CuSiTb [P63/mmc, no. 194], N in an interstitial position (N_i)
functional: DFT (r2SCAN)
remark: in a cell of 18 atoms
E_b of one added N atom: 1.17 eV
change in cell volume induced by one extra nitrogen atom: 5.7 Å3